DFT results

At the r²SCAN level, orthorhombic AgLaBaO$_2$ (space group Cmcm, orthorhombic) shows a net moment of 0.00 μB/formula unit.

According to r²SCAN, cubic AlAgLa$_2$ (space group Fm$\bar{3}$m, cubic) (remark: the magnetic order is undecided) has a magnetic moment of 0.37 μB per formula unit.

According to r²SCAN, hexagonal SnInFe$_6$ (space group P$\bar{6}$m2, hexagonal) has a magnetic moment of 15.71 μB/formula unit.

At the r²SCAN level, LiAl5 (space group Cmmm) shows a total magnetic moment per formula unit of 0.00 μB.

According to r²SCAN, orthorhombic Pt$_6$Ir$_2$Rh (space group Fmmm, orthorhombic) has a total magnetic moment of 3.73 μB/formula unit.

According to HSE, tetragonal CoYSb$_2$ (space group P4/nmm, tetragonal) (remark: other calculations of this phase find no net moment) has a net magnetic moment of 1.85 μB/formula unit.

At the TASK level, Ca4MnHgO6 (space group C2/m) (remark: another spin order may be lower) shows a net magnetic moment of 5.00 μB/formula unit.

According to r2SCANh, tetragonal Ti$_7$PdSr$_{16}$O$_{32}$ (space group P4/mmm, tetragonal) has a total magnetic moment per formula unit of 0.00 Bohr magnetons.

According to r²SCAN, trigonal Zr$_{28}$Ti$_8$In$_9$Pb$_3$C$_{20}$Bi$_8$As (space group P3m1, trigonal) has a magnetic moment per formula unit of 0.00 μB.

At the HSE level, orthorhombic Ni$_5$Fe (space group Cmmm, orthorhombic) shows a magnetic moment per formula unit of 7.33 μB.

According to r²SCAN, rhombohedral TiBH (space group R$\bar{3}$m, rhombohedral) has a total magnetic moment per formula unit of 0.00 μB.

According to r²SCAN, orthorhombic FeAgO$_2$ (space group Cmcm, orthorhombic) has a magnetic moment of 0.00 μB/formula unit.

At the r²SCAN level, trigonal ZrCrAs$_2$ (space group P$\bar{3}$m1, trigonal) shows a magnetic moment of 0.00 μB per formula unit.

At the r²SCAN level, hexagonal In$_3$Zr$_5$Mg (space group P6$_3$/mcm, hexagonal) shows a net magnetic moment of 0.00 μB per formula unit.

At the r²SCAN level, hexagonal Ir$_5$Ce (space group P6/mmm, hexagonal) shows a total spin moment of 0.23 μB/formula unit.

At the r²SCAN level, tetragonal Co$_3$VTi$_2$H$_5$ (space group P4/nmm, tetragonal) (remark: the magnetic order is undecided) shows a total magnetic moment per formula unit of 5.51 Bohr magnetons.

At the r²SCAN level, monoclinic Cu$_3$YO$_6$ (space group C2/m, monoclinic) shows a net magnetic moment of 0.00 μB per formula unit.

At the GGA-PBE level, orthorhombic WMnCo$_2$P$_2$ (space group Pmn2$_1$, orthorhombic) (remark: another spin order may be lower) shows a total magnetic moment per formula unit of 3.42 μB.

At the r²SCAN level, tetragonal SnTl$_4$S$_3$ (space group I4cm, tetragonal) shows a total magnetic moment of 0.00 μB per formula unit.

At the r²SCAN level, Pd8Au3 (space group C2/m) shows a net moment per formula unit of 1.88 μB.

According to r²SCAN, tetragonal Ca$_7$Ge$_3$N$_2$ (space group I4/mmm, tetragonal) has a magnetic moment per formula unit of 0.00 μB.

At the r2SCAN+rVV10 level, rhombohedral CrTe$_3$ (space group R$\bar{3}$, rhombohedral) shows a net moment of 0.00 μB/formula unit.

According to GGA-PBEsol, cubic Sn$_{12}$Cr (space group Im$\bar{3}$, cubic) (remark: another spin order may be lower) has a magnetic moment of 3.25 μB per formula unit.

According to optB86b-vdW, orthorhombic PdBe$_2$Br$_6$ (space group Pmna, orthorhombic) has a total spin moment of 0.00 μB per formula unit.

At the vdW-DF-cx level, Na2CoO2 (space group R-3m) (remark: another spin order may be lower) shows a total spin moment of 3.42 μB per formula unit.

According to r²SCAN, monoclinic TiCaNa$_2$S$_4$ (space group P2, monoclinic) has a total magnetic moment per formula unit of 0.00 μB.

At the r²SCAN level, hexagonal Mn$_2$Ge (space group P$\bar{6}$2m, hexagonal) shows a total spin moment of 6.26 μB per formula unit.

At the r2SCAN+rVV10 level, rhombohedral BiTlSe$_2$ (space group R$\bar{3}$m, rhombohedral) shows a magnetic moment of 0.00 μB per formula unit.

At the r²SCAN level, triclinic RuZr$_6$O (space group P$\bar{1}$, triclinic) shows a net magnetic moment of 0.00 μB per formula unit.

At the r2SCAN+rVV10 level, tetragonal NiNdB (space group P4/nmm, tetragonal) (remark: 4f moments left out; the magnetic order is undecided) shows a magnetic moment of 0.00 μB/formula unit.

According to r²SCAN, orthorhombic TlAsO$_2$ (space group Ama2, orthorhombic) has a magnetic moment per formula unit of 0.00 μB.

According to r²SCAN, Mo6SbS8 (space group R-3) has a magnetic moment of 0.00 μB per formula unit.